Computed values

Li3Ce2PaS6 (C2/m) by r2SCAN → cell volume (Z = 2) 530.2 Å³, volume per atom 22.09 Å³
fluorite magnesium fluoride (No. 225) by PET-MAD-S 1.6+D3(BJ) (machine-learned potential) → cell volume 117.6 Å³, number of atoms in the cell 12
platinum telluride (PtTe5) (No. 10) by r²SCAN+SOC → cell volume 181.8 Å³, number of formula units Z 1
hafnium titanium nitride (HfTi4N5) (No. 71) by PBE → cell volume 202.2 Å³, number of atoms in the cell 20